NiGa2TeO6 (C2/c) (at 600 K) was studied in r²SCAN+U, where its phonon frequency below which 50% of the heat is carried equals 56 1/cm and its phonon frequency below which 90% of the heat is carried equals 159 1/cm.
CdSiAsP (I212121) was studied in DFT (r2SCAN) (remark: signs depend on the cell's orientation), where its ionic Pockels tensor component r63^ion equals 0.08 pm/V, its ionic Pockels tensor component r41^ion equals -0.02 pm/V and its ionic Pockels tensor component r52^ion equals -0.17 pm/V.
Ba6SnO8 (Fm-3m) was studied in SevenNet-l3i5 (machine-learned potential), where its bulk modulus equals 69 GPa.
H_i in YIn3S6 (P21/m) was studied in DD-RSH-CAM, where its charge-state transition level (0/+) referenced to the VBM equals 2.16 eV and its charge-state transition level (0/+) under the CBM equals 0.00 eV.